First-principles data

crystal  symmetry  theory  result
C4O6  P21/c  r2SCAN+D3(BJ)  unit cell volume 217.9 Å³; number of atoms in the cell 20; volume per atom 10.90 Å³
MgSiSb2  R3m  PBE+D3(BJ)  unit cell volume (hexagonal axes, Z = 3) 364.6 Å³
InGaPAs  P2221  PET-OMAD-S (machine-learned potential)  unit cell volume 192.0 Å³; number of formula units Z 2
Mg10Zn10Ge2Si18AsN39  P1  r²SCAN  unit cell volume 860.8 Å³; number of atoms in the cell 80
Cs3SbSe3  P213  GGA-PBEsol  volume of the conventional unit cell (Z = 4) 1168 Å³
WVSiGe3  Amm2  LAK  volume of the conventional unit cell (12 atoms) 175.5 Å³
CaRu2O6  P-31m  GGA-PBEsol  conventional cell volume 111.6 Å³; number of formula units Z 1
tetragonal CsO2  -  DFT-LDA  unit cell volume (6 atoms) 125.0 Å³
Mn3FeAg2Al6  I4mm  GGA-PBEsol  conventional cell volume 324.3 Å³; number of formula units Z 2; volume per atom 13.51 Å³
FrYPo2  P63/mmc  r2SCAN+rVV10  cell volume V 337.8 Å³; number of formula units Z 2
TiCr3Al2  P4/mmm  PET-OMat-S (machine-learned potential)  volume of the conventional unit cell 85.51 Å³; number of atoms in the cell 6
Cr2WCo5  Cmmm  SevenNet-0 (machine-learned potential)  unit-cell volume 184.2 Å³; number of formula units Z 2